DFT results

Within r2SCAN, Sm4MgRh (F-43m) is found to have a bulk modulus K of 52 GPa.